DFT results

compound; symmetry; case; functional; remark; result
ordered Y2Si0.5Ge0.5S; I-4m2; (1 0 0) slab, 11.3 Å slab; optB88-vdW; -; D(E) averaged from about 0.2 eV below to about 0.2 eV above EF 0.225 states/eV per atom
CaSn2Sb; P4/mmm; -4.5% biaxial strain in the (001) plane, other dimensions held; MS-B86bl; -; "D(E) averaged from about 0.2 eV below to about 0.2 eV above EF 0.466 states/eV per atom; average in-plane stress (σxx + σyy)/2 (tensile > 0) -6.720 GPa"
La2Ir2Ni; Immm; (1 0 0) slab, 8.5 Å slab; DFT-HSE06; -; D(E) averaged from about 0.2 eV below to about 0.2 eV above EF 0.484 states/eV per atom
MoCo3; P-6m2; -; HSE12s; -; "D(E) averaged from about 0.2 eV below to about 0.2 eV above EF 0.540 states/eV per atom; electron spin polarization in an energy window around EF -14.55 %; maximum local spin moment 2.245 Bohr magnetons"
V2In2C; P63/mmc; -; DFT-r2SCAN; -; D(E) averaged from about 0.2 eV below to about 0.2 eV above EF 0.575 states/eV per atom
MgCu2Sn2; C2/m; -; DFT-HSE06; -; D(E) averaged from about 0.2 eV below to about 0.2 eV above EF 0.259 states/eV per atom
Ir2C; Pnnm; on the lattice of Co2C; DFT (LDA); -; D(E) averaged from about 0.2 eV below to about 0.2 eV above EF 0.302 states/eV per atom
Sc4Cu2ZnAl; R-3m; (11-20) slab, 4.6 Å slab; DFT-PBEsol; -; D(E) averaged from about 0.2 eV below to about 0.2 eV above EF 1.125 states/eV per atom
AgInSn5; P4/mmm; -; HISS+SOC; -; D(E) averaged from about 0.2 eV below to about 0.2 eV above EF 0.391 states/eV per atom
BaScIrO6; P312; -; DFT-PBEsol; -; "D(E) averaged from about 0.2 eV below to about 0.2 eV above EF 0.609 states/eV per atom; electron spin polarization in an energy window around EF 72.07 %; maximum local spin moment 0.988 Bohr magnetons"
Fe3SnGe; R-3m; magnetic configuration: parallel; DFT-HSE06; -; "D(E) averaged from about 0.2 eV below to about 0.2 eV above EF 0.255 states/eV per atom; electron spin polarization in an energy window around EF 3.18 %; maximum local spin moment 2.845 Bohr magnetons"
Ru3PtGeSi3; P4mm; -; vdW-DF3-opt2; -; D(E) averaged from about 0.2 eV below to about 0.2 eV above EF 0.410 states/eV per atom
Zn3CuS4; P-43m; +2% axial strain in the [111] direction; DFT-HSE06; -; D(E) averaged from about 0.2 eV below to about 0.2 eV above EF 0.446 states/eV per atom
CoPd2PtTe6; R-3; at 1 GPa; DFT-r2SCAN; -; D(E) averaged from about 0.2 eV below to about 0.2 eV above EF 0.460 states/eV per atom
Hf3PbO; Cmcm; (010) plane strained biaxially by -2%; DFT-PBEsol; -; "D(E) averaged from about 0.2 eV below to about 0.2 eV above EF 0.515 states/eV per atom; average in-plane stress (σxx + σyy)/2 (tensile > 0) -2.067 GPa"
VTiSiC3; P3m1; -; DFT (LDA); -; D(E) averaged from about 0.2 eV below to about 0.2 eV above EF 0.442 states/eV per atom
Sc3Co2Ga; P4/mmm; -; DFT-PBEsol; -; "D(E) averaged from about 0.2 eV below to about 0.2 eV above EF 0.510 states/eV per atom; maximum local spin moment 0.516 Bohr magnetons"
VCuGa2; P4/mmm; -; LDA (VWN); -; "D(E) averaged from about 0.2 eV below to about 0.2 eV above EF 0.365 states/eV per atom; Fermi velocity averaged over the Fermi surface 4.042 10⁵ m/s"
Y2Ag2Sn; P4/mbm; -; DFT-r2SCAN; -; D(E) averaged from about 0.2 eV below to about 0.2 eV above EF 0.548 states/eV per atom
ordered Si0.5Ge0.125Sn0.375; Pmm2; under biaxial strain of +1.6% in the (010) plane, other dimensions fixed; DFT-PBEsol; -; "D(E) averaged from about 0.2 eV below to about 0.2 eV above EF 0.055 states/eV per atom; E_strain 6.180 meV/atom; average in-plane stress (σxx + σyy)/2 (tensile > 0) 2.348 GPa"
B4NAsSb2; P3m1; -; DFT-r2SCAN; -; D(E) averaged from about 0.2 eV below to about 0.2 eV above EF 0.139 states/eV per atom
La2Co2CSi2; C2/m; -; DFT-PBEsol; -; D(E) averaged from about 0.2 eV below to about 0.2 eV above EF 0.636 states/eV per atom
W7Ir; C2/m; -; DFT-PBEsol; -; "D(E) averaged from about 0.2 eV below to about 0.2 eV above EF 0.712 states/eV per atom; modulus of rigidity (Hill average) 141.6 GPa; VRH Young's modulus 371.1 GPa; ν (Hill average) 0.310; polycrystalline longitudinal sound velocity 5.100 km/s; aggregate shear-wave velocity VS 2.676 km/s"
Mg2YIr2; I4/mmm; -; MS0; -; D(E) averaged from about 0.2 eV below to about 0.2 eV above EF 0.387 states/eV per atom
Mn2InGe; P4/mmm; -; PBEsol+SOC; -; "D(E) averaged from about 0.2 eV below to about 0.2 eV above EF 0.604 states/eV per atom; maximum local spin moment 1.947 Bohr magnetons; largest absolute orbital contribution to an atom's magnetic moment 0.023 Bohr magnetons"
TiNb3P4; Pmm2; -; vdW-DF3-opt1; -; D(E) averaged from about 0.2 eV below to about 0.2 eV above EF 0.527 states/eV per atom
Mn2Ga5; P4/mbm; (1 0 0) slab, 13.0 Å slab; DFT-PBEsol; -; "D(E) averaged from about 0.2 eV below to about 0.2 eV above EF 0.460 states/eV per atom; electron spin polarization in an energy window around EF -17.91 %; maximum local spin moment 2.800 Bohr magnetons"
α-Zr; P63/mmc; -; DFT-PBEsol; -; "D(E) averaged from about 0.2 eV below to about 0.2 eV above EF 1.113 states/eV per atom; Fermi velocity averaged over the Fermi surface 2.871 10⁵ m/s"
ordered WSi0.5Ge1.5; C2; -; DFT-r2SCAN; -; "D(E) averaged from about 0.2 eV below to about 0.2 eV above EF 0.395 states/eV per atom; direction-averaged Drude plasma frequency 3.720 eV; orientationally averaged ρλ figure of merit 17.90 10⁻¹⁶ Ω m²"
TaNb2W3; Amm2; -; WC; -; D(E) averaged from about 0.2 eV below to about 0.2 eV above EF 0.671 states/eV per atom
LaPd4Ge2; P42/mnm; (0 0 1) slab, 5.9 Å slab; DFT-PBEsol; -; D(E) averaged from about 0.2 eV below to about 0.2 eV above EF 0.770 states/eV per atom
MoCr3Rh4; I4/mmm; (1 0 0) slab, 7.5 Å slab; DFT-PBEsol; "not the ground state; doubtful"; "D(E) averaged from about 0.2 eV below to about 0.2 eV above EF 1.244 states/eV per atom; maximum local spin moment 3.021 Bohr magnetons"